Calculated properties

crystal; symmetry; case; method; lowest optical phonon at the zone centre (negative if imaginary) [cm⁻¹]
ordered Mg0.2Cd0.8S0.4Se0.6; R3m; -; PET-MAD-S 1.6+D3(BJ) (machine-learned potential); 24.24
TiRu7; Fmm2; -; GFN1-xTB (tight binding); 79.78
Ba2SrRuS6; I4/m; -; r2SCAN; -97.26
ordered K0.5Na0.5CuSe; P-3m1; -2% equibiaxial strain in (0001); PET-OMAD-S+D3(BJ) (machine-learned potential); 60.75
MnCo intermetallic; Pmma; (001)-plane biaxial strain: +1%, cell clamped out of plane; MEAM (force field); 123.1
Li2CdSiSe4; I-4; -; r2SCAN; 59.14
Ti3N; Cmmm; on the lattice of Ti3O; MACE-MPA-0 (machine-learned potential); 125.4
BaAsF; Cmcm; -; PET-MAD-S 1.6 (machine-learned potential); 71.27